Calculated properties

r2SCAN with spin–orbit coupling predicts that conduction-band electrons in HfTi₂Pd₄Sb₄ in I4̄2m (remark: The undoped crystal's own electrons and holes change the coefficient by 10 μV/K or more up to 10¹⁸ per cm³ at 600 K and up to 10¹⁹ at 900 K, and the second set's often at heavier doping and lower temperature too. Those values, of which some even have their sign reversed, hang on the gap, and on giving electrons and holes the same relaxation time) has a Seebeck coefficient α for a doping density of 1e+18/cm³ at 600 K of -597 μV K⁻¹, a Seebeck coefficient α for a doping density of 1e+19/cm³ at 600 K of -529 μV K⁻¹, a Seebeck coefficient α for a doping density of 1e+20/cm³ at 600 K of -335 μV K⁻¹ and a Seebeck coefficient α for a doping density of 1e+21/cm³ at 600 K of -153 μV K⁻¹.